compound; symmetry; theory; average QTAIM atomic volume of Zr [Å³]; average QTAIM atomic volume of Rh [Å³]; average QTAIM atomic volume of Pd [Å³]; average QTAIM atomic volume of Pt [Å³]
ZrRhPdPt; Pmmm; r²SCAN; 11.9; 16.4; 15.9; 18.8